We ran LDA on 1T-ZrTe2 (P-3m1) and found that its unit cell volume (3 atoms) is 83.04 Å³.
When AgCu$_{2}$ (Cmcm) is calculated with AM05, the unit cell volume (Z = 4) is 158.2 Å³.